DFT-HSE06 run on Ba1 Mg1 O7 Si2 Sr1 in P2₁, silicon-site vacancy (V(Si)), position 2a, x/a = 0.44, y/b = 0.47, z/c = 0.6 finished: transition level above valence band (-1/-2) = 3.53 eV, transition level below conduction band (-1/-2) = 2.77 eV, transition level above valence band (-2/-4) = 4.63 eV, transition level below conduction band (-2/-4) = 1.67 eV